DFT results

SnCu (P6/mmm) by SOGGA -> unit cell volume (Z = 3) 110.9 Å³
Pd$_{3}$Co$_{2}$ (R$\bar{3}$m) by DFT-r2SCAN -> unit cell volume (hexagonal axes) 202.3 Å³, number of formula units Z 3
LaOs4Sb12 (Im-3) by rVV10 -> unit cell volume (Z = 2) 867.3 Å³
C$_{6}$H$_{13}$ClN$_{2}$ (Cmc2$_{1}$) by rVV10 -> unit cell volume 708.6 Å³, number of formula units Z 4, volume per atom 8.052 Å³
InGa2Al3P6 (P31m) by DFT-PBE -> unit cell volume 261.2 Å³, number of atoms in the cell 12, volume per atom 21.77 Å³
ZnCd$_{4}$Se$_{5}$ (I$\bar{4}$m2) by DFT-PBEsol -> unit cell volume (20 atoms) 539.8 Å³, volume per atom 26.99 Å³
VCrO$_{4}$ (C2/m) by r²SCAN+U -> unit cell volume (24 atoms) 274.1 Å³
IrRu$_{2}$HfO$_{8}$ (C2/m) by DFT (LDA) -> unit cell volume 256.5 Å³, number of atoms in the cell 24, volume per atom 10.69 Å³
Cu$_{2}$SrSe$_{2}$ (P$\bar{3}$m1) by DFT-r2SCAN -> unit cell volume (Z = 1) 105.2 Å³
NbSc$_{2}$LiO$_{6}$ (Pmn2$_{1}$) by DFT-r2SCAN -> unit cell volume (20 atoms) 232.0 Å³
WMgCd$_{2}$O$_{6}$ (I4/m) by DFT-r2SCAN -> unit cell volume (20 atoms) 229.5 Å³
Ga$_{3}$Zn$_{2}$Sc (Cmmm) by DFT-r2SCAN -> unit cell volume 195.1 Å³, number of atoms in the cell 12
Mo$_{3}$Ta$_{5}$ (P4/mmm) by DFT-r2SCAN -> unit cell volume 135.6 Å³, number of atoms in the cell 8
Al$_{2}$Ru$_{2}$TaGe (I4/mmm) by DFT-r2SCAN -> unit cell volume (Z = 4) 342.8 Å³, volume per atom 14.28 Å³
rock-salt HfC (Fm$\bar{3}$m) by r²SCAN+rVV10 -> unit cell volume (Z = 4) 99.28 Å³, volume per atom 12.41 Å³
MgFrI$_{3}$ (P6$_{3}$/mmc) by DFT-r2SCAN -> unit cell volume 427.8 Å³, number of formula units Z 2
alpha-Ta$_{2}$C by rev-vdW-DF2 -> unit cell volume 41.37 Å³, number of formula units Z 1
InY$_{3}$N$_{4}$ (R$\bar{3}$m) by DFT-PBE -> unit cell volume (hexagonal axes, Z = 3) 343.9 Å³, volume per atom 14.33 Å³
wurtzite ZnS (P6$_{3}$mc) by PET-OMAD-S (machine-learned potential) -> unit cell volume 76.90 Å³, number of formula units Z 2
CaNi5Si3 (Pnma) by DFT-r2SCAN -> unit cell volume 462.2 Å³, number of atoms in the cell 36
hexagonal Na$_{3}$P (P6$_{3}$/mmc) by r²SCAN+rVV10 -> unit cell volume (8 atoms) 181.4 Å³
MoCu$_{3}$As$_{2}$ (P$\bar{4}$m2) by DFT-r2SCAN -> unit cell volume 87.87 Å³, number of atoms in the cell 6
Rb3Al3Si20 (Pm-3n) by LAK -> unit cell volume (Z = 2) 1153 Å³, volume per atom 22.17 Å³
In$_{3}$PAsSb (Imm2) by DFT-r2SCAN -> unit cell volume 355.8 Å³, number of formula units Z 2
Hg$_{2}$CdMgS$_{4}$ (I$\bar{4}$2m) by PET-OMAD-S (machine-learned potential) -> unit cell volume (16 atoms) 390.3 Å³
Ti2CoIn (F-43m) by DFT (LDA) -> unit cell volume 236.2 Å³, number of atoms in the cell 16
matlockite (PbFCl) (P4/nmm) by DFT (LDA) -> unit cell volume (6 atoms) 113.4 Å³
Ba13B66 (P4/mmm) by r²SCAN+rVV10 -> unit cell volume 951.2 Å³, number of formula units Z 1
stannite SnHgCu$_{2}$Se$_{4}$ (I$\bar{4}$2m) by DFT-HSE06 -> unit cell volume (Z = 2) 398.6 Å³, volume per atom 24.91 Å³
Y3GeS2 (C2/c) by DFT-r2SCAN -> unit cell volume 544.9 Å³, number of formula units Z 4
HfSiCSn (P3m1) by DFT-PBE -> unit cell volume 76.01 Å³, number of atoms in the cell 4
V$_{2}$MoBaO$_{8}$ (P$\bar{3}$m1) by DFT-r2SCAN -> unit cell volume (12 atoms) 191.7 Å³